Calculated properties

Calculations on monoclinic PaSc2Rb3S6 (C2/m) with r2SCAN+rVV10 yield a DOS at the Fermi level (SOC included) of 0.46 per eV per atom.
Calculations on rhombohedral strontium hafnium sulfide (R3c) with r2SCAN yield a hydrostatic bulk modulus of 69.5 GPa.
With r2SCAN+rVV10, we obtain for rhombohedral La3N2 (R-3m) an electronic density of states at the Fermi level N(EF) of 0.61 per eV per atom.
With r2SCAN+rVV10, we obtain for C20H18CoN6O10 (P-1) an effective mass of electrons of 9.70 m_e.
With HSE06, we obtain for LaInO3 (P63cm) a magnetic moment per atom of 0.00 Bohr magnetons per atom.
With r2SCAN, we obtain for rhombohedral Cu4Fe3 (R3) (on the lattice of Fe3Ni4) a calculated energy band gap of 0.00 eV.
Calculations on α-YSF (P4/nmm) with r2SCAN yield a percent change in lattice parameter a per 1% change in volume of 0.32 and a percentage lattice strain Δc/c at 1% volume dilatation of 0.37.
Calculations on tetragonal ZnPd12Sc3 (P4/mmm) with r2SCAN yield an occupation n_3d per Sc atom of 1.7, an occupied Sc 3d band centre relative to EF of -2.59 eV, an occupation n_4d per Pd atom of 9.4, an occupied Pd 4d band centre relative to EF of -2.69 eV, an occupation n_3d per Zn atom of 10 and an occupied Zn 3d band centre relative to EF of -6.86 eV.
With r2SCAN, we obtain for tetragonal Al3Sr4Ba2Sb3O18 (I4/mmm) a magnetic moment per atom of 0.00 Bohr magnetons per atom.
With r2SCAN+rVV10, we obtain for monoclinic Ag2Te2S (C2/m) a DOS at the Fermi level (SOC included) of 0.39 per eV per atom.
When PdGd (Cmcm) is measured, the formation enthalpy is -165 kJ/mol (298 K, high temperature calorimetry). Calculations on orthorhombic PdGd (Cmcm) with RPBE yield an enthalpy of formation of -0.86 eV atom⁻¹.
Calculations on electrons in YAs3O9 (Cc) with r2SCAN + SOC yield a thermoelectric power at 600 K and a carrier density of 1e+18 cm⁻³ of -525 μV/K, a thermoelectric power at 600 K and a carrier density of 1e+19 cm⁻³ of -328 μV/K and a thermoelectric power at 600 K and a carrier density of 1e+20 cm⁻³ of -149 μV/K.
Calculations on tetragonal ordered HfTe0.75Se0.25 (I4mm) with rVV10 yield an enthalpy of formation of -0.68 eV atom⁻¹.
With r2SCAN+rVV10, we obtain for monolayer antimonene/Al (110) an energy per unit area to separate the interface into unrelaxed slabs of 0.741 J m⁻², an interlayer distance of 2.50 Å and a WF of the contact of 4.19 eV.
Calculations on monoclinic ScY4La (C2/m) with r2SCAN yield an elastic constant C46 of -1.8 GPa.
With r2SCAN, we obtain for orthorhombic Al7Ni5Y (Imm2) a mean Y Bader volume of 14.5 Å3, a mean Ni Bader volume of 19.0 Å3 and a mean Al Bader volume of 10.0 Å3.